MACE-MPA-0+D3(BJ) (machine-learned potential) run on ordered Sr0.25Ca0.75O in C2/m, #12 finished: volume of the conventional unit cell = 233.1 Å³, number of atoms in the cell = 16, volume per atom = 14.57 Å³